Calculated properties

Crystal  Symmetry  Theory  Remark  Result
orthorhombic ZnSiO₃  Amm2, No. 38  HSE06  -  conventional cell volume 131.0 Å³; number of formula units Z 2
triclinic Sr₃CaGa₈Se₁₆O₄₈  P1, No. 1  HSE06  -  conventional cell volume 1049 Å³; number of formula units Z 1; volume per atom 13.80 Å³
Eu4PdGa12  Im-3m  PBE+U  -  conventional cell volume (34 atoms) 709.6 Å³; volume per atom 20.87 Å³
TiPtNi2  P4/mmm  LDA  -  conventional cell volume (4 atoms) 48.62 Å³
trigonal Pt₂ZrSSe₅  P3m1, No. 156  GFN1-xTB (tight binding)  doubtful: it relaxed to a cell whose proportions differ from the given one's by over 8%  conventional cell volume 178.0 Å³; number of atoms in the cell 9
monoclinic ZnAs₂  -  OFR2  -  conventional cell volume 547.0 Å³; number of atoms in the cell 24
tetragonal RuV₂  P4/mmm, No. 123  PBEsol  -  conventional cell volume (6 atoms) 77.84 Å³; volume per atom 12.97 Å³
monoclinic BiSe₂  C2/m, No. 12  r²SCAN+D4  -  conventional cell volume 365.4 Å³; number of formula units Z 4
monoclinic Ta₄Zr₃Sc₄C₈  C2/m, No. 12  r²SCAN  -  conventional cell volume 572.7 Å³; number of atoms in the cell 38
tetragonal W₂B  I4/mcm, No. 140  r²SCAN+rVV10  -  conventional cell volume (12 atoms) 146.3 Å³
tetragonal K₂PBr₅  I4mm, No. 107  LDA  -  conventional cell volume (16 atoms) 481.1 Å³; volume per atom 30.07 Å³
FrIn5S8  C2/m  r²SCAN  -  conventional cell volume (Z = 2) 689.1 Å³
trigonal Rb₆Te₂SeS  P3, No. 143  r²SCAN+SOC  -  conventional cell volume 416.7 Å³; number of formula units Z 1; volume per atom 41.67 Å³
tetragonal BiCuBa  I4₁md, No. 109  MACE-MPA-0 (machine-learned potential)  -  conventional cell volume 378.2 Å³; number of formula units Z 4
orthorhombic ordered HfSi₀.₅Ge₀.₅  Pmmm, No. 47  PET-OMAD-S (machine-learned potential)  -  conventional cell volume (4 atoms) 70.96 Å³
perovskite ScYO₃  -  r²SCAN+rVV10  -  conventional cell volume (20 atoms) 243.0 Å³
CsRbCoH5  Ama2  r²SCAN  -  conventional cell volume 552.6 Å³; number of formula units Z 4; volume per atom 17.27 Å³
tetragonal OsLuSi₃  I4mm, No. 107  revTPSS  doubtful: the pseudopotential, basis or grid may have caused an error  conventional cell volume 159.4 Å³; number of formula units Z 2; volume per atom 15.94 Å³
stranskiite (Zn₂CuAs₂O₈)  -  MACE-MPA-0 (machine-learned potential)  -  conventional cell volume (Z = 1) 166.8 Å³
InGa2Al3As6  C222  r²SCAN  -  conventional cell volume 568.3 Å³; number of atoms in the cell 24
ScNbFeSi2  C2/m  r²SCAN  -  conventional cell volume (20 atoms) 301.4 Å³
NiAs-type CrSb  -  SevenNet-l3i5 (machine-learned potential)  -  conventional cell volume (Z = 2) 81.94 Å³; volume per atom 20.48 Å³
tetragonal MgLa₅Te₈  I4̄, No. 82  r²SCAN+rVV10  -  conventional cell volume 892.4 Å³; number of formula units Z 2; volume per atom 31.87 Å³
tetragonal RhLi₂As  P4/nmm, No. 129  r²SCAN  -  conventional cell volume 107.4 Å³; number of atoms in the cell 8